Simulation summary

HISS+SOC predicts that SrPbMgO2ICl (Cm) has a unit-cell volume of 327.2 Å³ and a number of formula units Z of 2.
CAM-B3LYP predicts that CdS (I4/m, No. 87) has a cell volume V of 488.3 Å³ and a number of formula units Z of 8.
r2SCAN predicts that NbNiB (P-62m) has a volume of the unit cell (9 atoms) of 98.94 Å³ and a volume per atom of 10.99 Å³.
r2SCAN gives Sr3PbO4 (Pm-3m) a cell volume V of 138.2 Å³ and a number of formula units Z of 1.
HSE06 predicts that BaZrN2 (I-42d, No. 122) has a volume of the unit cell of 308.7 Å³, a number of formula units Z of 4 and a volume per atom of 19.30 Å³.
r2SCAN gives In3AlN2Sb2 (Pmm2, No. 25) a conventional cell volume (8 atoms) of 176.3 Å³.
r2SCAN predicts that WO3 (P4/nmm, No. 129) has a volume of the conventional unit cell of 112.1 Å³, a number of atoms in the cell of 8 and a volume per atom of 14.01 Å³.
PBEsol predicts that RbInAs (C2/m, No. 12) has a unit cell volume (Z = 4) of 389.5 Å³.
MACE-MPA-0 (machine-learned potential) gives rock-salt GaTe a volume of the unit cell (8 atoms) of 207.6 Å³ and a volume per atom of 25.95 Å³.
r2SCAN gives NdNiSb (P63mc, No. 186) a volume of the conventional unit cell of 135.8 Å³ and a number of formula units Z of 2.
r2SCAN gives Ni5In2Pb (I4/mmm, No. 139) a unit cell volume of 230.5 Å³ and a number of atoms in the cell of 16.
r2SCAN gives KLaSn (Pnma, No. 62) a volume of the unit cell (12 atoms) of 470.6 Å³.
r2SCAN+rVV10 gives BaInAlSe4 (P4/nbm, No. 125) a unit cell volume (14 atoms) of 427.7 Å³.
r2SCAN predicts that Li4UZrN4 (P-3m1, No. 164) has a conventional cell volume of 108.3 Å³ and a number of formula units Z of 1.
r2SCAN+rVV10 predicts that NaZr2S3Cl3 (P31m, No. 157) has a unit cell volume (9 atoms) of 221.0 Å³ and a volume per atom of 24.56 Å³.
HSE12s predicts that Ru7Sn3 (C2/m, No. 12) has a conventional cell volume (20 atoms) of 301.2 Å³.
HSE06 gives NbNi (Pmma, No. 51) a volume of the unit cell of 55.73 Å³ and a number of atoms in the cell of 4.
HSE06 predicts that PbSn5Se6 (C2/m, No. 12) has a unit-cell volume of 661.8 Å³ and a number of atoms in the cell of 24.
PBE gives FeO(OH) (I4/m) a unit cell volume (Z = 8) of 335.7 Å³ and a volume per atom of 10.49 Å³.
AM05 gives hexagonal TaSi2 a unit cell volume (Z = 3) of 127.8 Å³.
r2SCAN+SOC predicts that Sn2Bi2S5 (Cm, No. 8) has a unit cell volume of 484.8 Å³ and a number of atoms in the cell of 18.
r2SCAN+rVV10 predicts that Cs2ThI6 (Fm-3m, No. 225) has a volume of the unit cell (Z = 4) of 1704 Å³.
SevenNet-l3i5 (machine-learned potential) gives LuCu2O4 (I41/a, No. 88) a unit-cell volume of 299.7 Å³ and a number of atoms in the cell of 28.
r2SCAN gives half-Heusler HfIrSb a unit cell volume (12 atoms) of 250.0 Å³ and a volume per atom of 20.83 Å³.
PET-OMat-S (machine-learned potential) gives Zr2BP (Cmcm, No. 63) a unit cell volume of 261.9 Å³ and a number of atoms in the cell of 16.
r2SCAN+rVV10 gives Bi2InTe3 (P-3m1, No. 164) a cell volume (Z = 2) of 399.8 Å³ and a volume per atom of 33.32 Å³.
PET-OMat-S (machine-learned potential) gives LiAgFe2O4 (P2/m, No. 10) a volume of the unit cell of 98.57 Å³ and a number of atoms in the cell of 8.
r2SCAN predicts that ZrTiO4 (P21/m) has a unit cell volume (12 atoms) of 225.3 Å³.
PBEsol gives NaLi2YP2 (P-3m1) a unit cell volume (Z = 1) of 103.3 Å³.
r2SCAN gives Sc3BN (P-3m1, No. 164) a conventional cell volume (Z = 2) of 149.8 Å³.
PBEsol predicts that HfNbCN (P4/mmm) has a cell volume V of 44.80 Å³, a number of atoms in the cell of 4 and a volume per atom of 11.20 Å³.
PBEsol gives MnCuZn6 (P4/mmm) (remark: doubtful: it relaxed to a cell whose proportions differ from the given one's by over 8%) a conventional cell volume of 104.8 Å³, a number of formula units Z of 1 and a volume per atom of 13.10 Å³.